Computed values

## orthorhombic Ti3ZnB4 (Pmmm, #47)
r²SCAN results
mean interband ε2 from 800 to 2500 nm: 34

## orthorhombic Li<sub>2</sub>C<sub>2</sub> (Immm, no. 71)
r²SCAN results
vibrational free energy (50 K): 85 meV/atom
vibrational free energy (100 K): 84 meV/atom
vibrational free energy (200 K): 78 meV/atom
vibrational free energy (298 K): 65 meV/atom
vibrational free energy (600 K): -11 meV/atom
vibrational free energy (1000 K): -165 meV/atom

## monoclinic Ni<sub>2</sub>MoS<sub>5</sub> (C2/m, no. 12)
r2SCAN+rVV10 results
net moment: 0.0 μB/atom

## tetragonal CuO (P4<sub>2</sub>/m, no. 84)
HSE06 results
theoretical least direct gap: 2.93 eV
density: 6.56 g/cm³
energy above competing phases: 61 meV/atom
measured: CuO (monoclinic, C2/c): density = 6.4 g/cm³ (298 K)

## orthorhombic SrPt (Pnma, no. 62)
r²SCAN results
states at Fermi level with spin-orbit coupling: 0.09 per eV per atom

## Cu3Au-type TiPt<sub>3</sub>, Ta incorporated on the Ti sublattice, sublattice concentration 1/8
r2SCAN+SOC results
remark: doubtful: it includes the strain energy of another functional's geometry
substitution energy: 1.1 eV

## monoclinic RhIrAs<sub>6</sub> (C2/m, no. 12)
r²SCAN results
states at Fermi level with spin-orbit coupling: 0.001 per eV per atom

## Sc2FeCu (Fm-3m)
r²SCAN results
net moment: 0.0 μB/atom